Calculated properties

Fe9 Ga7 O24 (P1); r2SCAN+U; mean electron effective mass 12.00 electron masses
Cu2SiSe3 (P21/c); r²SCAN; mean electron effective mass 0.17 electron masses